{"compound": "CuIn3Te5", "space_group": "P3m1", "method": "r2SCAN+rVV10", "average volume per atom [Å3/atom]": 32.3}
{"compound": "ScPtBiO6", "space_group": "P42nm, No. 102", "method": "DFT (r2SCAN)", "average volume per atom [Å3/atom]": 12.2}
{"compound": "TiZrSr2O6", "space_group": "C2/m, No. 12", "system": "(001) in-plane biaxial strain of -1.6%", "method": "DFT (PBEsol)", "average volume per atom [Å3/atom]": 12.5}
{"compound": "CaMgTl2Cl6", "space_group": "R-3", "method": "DFT (r2SCAN)", "average volume per atom [Å3/atom]": 27.0}
{"compound": "PtPd14Se", "space_group": "Amm2, No. 38", "method": "DFT (r2SCAN)", "average volume per atom [Å3/atom]": 15.2}
{"compound": "NbMg3O5", "space_group": "C2/m, No. 12", "method": "DFT (r2SCAN)", "average volume per atom [Å3/atom]": 10.8}
{"compound": "Sn4Ag4La3", "space_group": "Immm, No. 71", "method": "DFT (r2SCAN)", "average volume per atom [Å3/atom]": 25.4}
{"compound": "Li5PS", "space_group": "P4/mmm, No. 123", "method": "DFT (LDA)", "average volume per atom [Å3/atom]": 13.5}
{"compound": "CuY", "space_group": "Pm-3m, No. 221", "method": "BLYP", "average volume per atom [Å3/atom]": 21.9}
{"compound": "Ga5InP2As4", "space_group": "Pm, No. 6", "system": "(001) in-plane biaxial strain of +2.4%", "method": "DFT (r2SCAN)", "average volume per atom [Å3/atom]": 23.6}
{"compound": "CdHgSe2", "space_group": "I-42d, No. 122", "method": "PET-OMat-S+D3(BJ) (machine-learned potential)", "average volume per atom [Å3/atom]": 29.1}
{"compound": "Zr3SiC", "space_group": "Cmcm, No. 63", "method": "DFT (PBEsol)", "average volume per atom [Å3/atom]": 16.8}